Computed values

## C₁₄H₁₂O₂Se (space group C2/c, #15)
r²SCAN+rVV10 results
elastic constant (C11): 24.5 GPa
elastic constant (C12): 15.7 GPa
elastic constant (C13): 8.1 GPa
elastic constant (C22): 18.9 GPa
elastic constant (C23): 4.8 GPa
elastic constant (C33): 27.7 GPa

## ScNiSi on a F-terminated diamond (111) substrate
r²SCAN with HSE06 band edges results
remark: this method failed its lab check
electron barrier: 1.80 eV
hole barrier: 3.49 eV

## MgPt₂Ga₂ (space group Pmmn, #59)
r2SCAN meta-GGA results
elastic constant (C11): 177 GPa
elastic constant (C12): 96.8 GPa
elastic constant (C13): 139 GPa
elastic constant (C22): 189 GPa
elastic constant (C23): 98.5 GPa
elastic constant (C33): 171 GPa

## C₄H₁₂Co₂N₂O₈P₂ (space group P1̄, #2)
r²SCAN+U+rVV10 results
net moment: 0.00 μB/atom